## Ba3Mg2Zn3 [Cmcm]
DFT-r2SCAN results
spin polarization of the density of states at the Fermi level: 2 %

## AlCrRhO6 [P42nm]
DFT-r2SCAN results
spin polarization of the density of states at the Fermi level: 100 %

## Ag5MnCl12 [C2/m]
r2SCAN+rVV10 results
spin polarization of the density of states at the Fermi level: -72 %